Crystal; Symmetry; Functional; Density of states at the Fermi level [per eV per atom]
Ga4Pd3Zr2; Cmce; r²SCAN; 0.58
Ga12Zn5Cu2; C2/m; r²SCAN; 0.27
Sc5Ge2Sb2; Cmce; r²SCAN; 0.76
Y6C3S2; C2/m; r²SCAN; 0.31